Simulation summary

r2SCAN gives Au2Zn2In [I4/mmm] a real part of the dielectric constant at a wavelength of 633 nm of -20 and an imaginary part of the dielectric constant at a wavelength of 633 nm of 22.